DFT results

HSE06, with r2SCAN's spin-orbit correction run on LiGaAl3As3Se2 (space group Imm2), light: 520, lifetime: 1, gap: HSE06, bands: semilocal finished: computed cell absorber E_g = 2.25 eV